tetragonal NbHf4C2N3 (space group I4mm, No. 107), neutral H in an interstitial position (H_i), 50-atom simulation cell | DFT-r2SCAN | average DOS within approximately ±0.4 eV of the Fermi level: 0.276 states/eV per atom
orthorhombic GaInPd2 (space group Cmmm, No. 65) | DFT-r2SCAN | average DOS within approximately ±0.4 eV of the Fermi level: 0.335 states/eV per atom | largest normal-mode wavenumber at the simulation cell's Brillouin-zone center: 188.0 cm-1
tetragonal GaZn3Ba (space group I4mm, No. 107) | OFR2 | average DOS within approximately ±0.4 eV of the Fermi level: 0.549 states/eV per atom
TaMoC2 (space group P4/mmm) | DFT-PBEsol | average DOS within approximately ±0.4 eV of the Fermi level: 0.471 states/eV per atom